First-principles data

Zr2BiKO6 (space group R3) | MACE-MPA-0 (machine-learned potential) | cell volume (hexagonal axes): 446.3 Å³ | number of atoms in the cell: 30
Ra (space group Im-3m) | r²SCAN | cell volume (2 atoms): 145.7 Å³
InAlNa2Si4O12 (space group C2) | GGA-PBE | cell volume: 449.6 Å³ | number of formula units Z: 2
TlNaSn2I6 (space group P4/mmm) | PET-MAD-S 1.6 (machine-learned potential) | cell volume: 467.8 Å³ | number of formula units Z: 1
HgB2GeO6 (space group R-3) | r²SCAN | cell volume (hexagonal axes): 302.8 Å³ | number of formula units Z: 3 | volume per atom: 10.09 Å³
Ir7LaCs8O24 (space group R-3m) | r²SCAN | cell volume (hexagonal axes, Z = 3): 2123 Å³
MoTiB4 (space group Pmmm) | r²SCAN | cell volume (6 atoms): 51.48 Å³
ZnCdO2 (space group P4/mmm) | optB88-vdW | cell volume: 47.36 Å³ | number of formula units Z: 1 | volume per atom: 11.84 Å³
AlInZnO4 (space group Cmcm) | PBE0 | cell volume: 322.0 Å³ | number of atoms in the cell: 28
Cu2Pt7Co3Fe2 (space group P4mm) | SevenNet-0 (machine-learned potential) | cell volume: 191.6 Å³ | number of atoms in the cell: 14
Hg2Mg3Te5 (space group R3m) | LDA | cell volume (hexagonal axes): 988.1 Å³ | number of atoms in the cell: 30
simple cubic Sb | PET-OMAD-S (machine-learned potential) | cell volume: 28.68 Å³ | number of atoms in the cell: 1
zinc-blende SiGe (space group F-43m) | r²SCAN | cell volume (8 atoms): 171.3 Å³
Ba6Pt5O15 (space group R32) | vdW-DF2 | cell volume (hexagonal axes, 78 atoms): 1331 Å³ | volume per atom: 17.06 Å³
shirokshinite (Mg2NaKSi4O10F2) | r²SCAN | cell volume (40 atoms): 482.4 Å³
Cu5Sr2F14 (space group C2/c) | r²SCAN | cell volume: 1037 Å³ | number of atoms in the cell: 84 | volume per atom: 12.34 Å³
AgPt (space group R-3m) | PET-OMat-S (machine-learned potential) | cell volume (hexagonal axes): 196.9 Å³ | number of formula units Z: 6 | volume per atom: 16.41 Å³
AlB2AsO6 (space group C2) | r²SCAN | cell volume: 254.4 Å³ | number of atoms in the cell: 20
NiRhCa (space group Imma) | r²SCAN | cell volume (Z = 4): 194.9 Å³ | volume per atom: 16.24 Å³
MoVTi (space group Imma) | GGA-PBE | cell volume (Z = 4): 192.9 Å³
Al4HfC4 (space group P-3m1) | r²SCAN | cell volume: 105.1 Å³ | number of atoms in the cell: 9 | volume per atom: 11.68 Å³
GaAgMg2Se2S2 (space group Fmm2) | r²SCAN+rVV10 | cell volume (Z = 4): 749.9 Å³
Pb3Pd5 (space group C2/c) | r²SCAN | cell volume (Z = 4): 606.7 Å³
stannite SnHgCu2Te4 | r²SCAN+rVV10 | cell volume: 476.8 Å³ | number of formula units Z: 2
Ru3Ti3AsP2 (space group Pnma) | r²SCAN+rVV10 | cell volume (Z = 4): 504.7 Å³
Cr2AuSbO4 (space group P3) | r²SCAN+U+rVV10 | cell volume (Z = 9): 978.5 Å³
In2IrSr (space group Cmcm) | PET-OMat-S (machine-learned potential) | cell volume: 397.9 Å³ | number of formula units Z: 4
W2HfSe8 (space group P-3m1) | rev-vdW-DF2 | cell volume: 313.1 Å³ | number of atoms in the cell: 11 | volume per atom: 28.46 Å³
Hf5MgN6 (space group C2/m) | PET-OMAD-S (machine-learned potential) | cell volume (24 atoms): 269.2 Å³
Ni2CoY4KC9 (space group Pmn2_1) | GGA-PBEsol | cell volume: 475.7 Å³ | number of formula units Z: 2
SiS2-type BeCl2 | rev-vdW-DF2 | cell volume: 259.5 Å³ | number of atoms in the cell: 12
SF7B (space group I222) | r²SCAN+rVV10 | cell volume: 1396 Å³ | number of formula units Z: 8